Computed values

crystal & functional & elastic stiffness coefficient c33 [GPa] & elastic stiffness coefficient c44 [GPa] & elastic stiffness coefficient c66 [GPa] & experiment \\
\hline
cubic SrCl2 & PBEsol & 73.3 & 10.2 & 10.2 & C44 = 9.45 GPa (fluorite, single crystal, 300 K, ultrasonic) \\